Computed values

crystal, space group, case, theory, remark, result
Co5RhMo2, No. 38, -, PET-OMat-S (machine-learned potential), -, bulk modulus B0 232 GPa
GeSiO4, No. 9, -, r2SCAN+D3(BJ), -, lowest optical phonon frequency at Γ (imaginary shown as negative) 40.62 cm^-1; average high-frequency dielectric constant 2.389; zero-frequency electronic refractive index (directional average) 1.546
VO3H3, No. 2, -, r2SCAN+U, -, average Bader volume of V 8.1 Å³; average Bader volume of O 13.7 Å³; average Bader volume of H 1.6 Å³
Ag14CuPd, No. 38, -, r²SCAN, -, avg. Bader charge (Pd) -0.27 e; avg. Bader charge (Cu) 0.15 e; avg. Bader charge (Ag) 0.01 e
VNbP, No. 62, "neutral vacancy on the vanadium sublattice (v_V), V-rich limit", r²SCAN, -, defect formation enthalpy ΔHf 1.40 eV
Nd2Ru2O7, Fd-3m, -, r²SCAN, 4f levels left out; 4f moments left out, "band-gap shift per unit pressure -2.8 meV/GPa; calculated change in band gap per unit volumetric strain 0.56 eV; calculated dE_g^dir/d ln V 0.10 eV; volume dependence of the magnetic moment, ∂ln m/∂ln V 0.49; bulk modulus 201 GPa"
GaAl2As2Sb, I-4m2, -, SCAN, -, calculated band-gap energy 1.24 eV
MgAu4Ca5, No. 123, "ε_[001] = -1.2%, uniaxial", r²SCAN, -, density of states within about 0.2 eV of the Fermi energy 0.646 states/eV per atom; strain energy 0.496 meV per atom; applied uniaxial stress (σ > 0 for tension) -0.496 GPa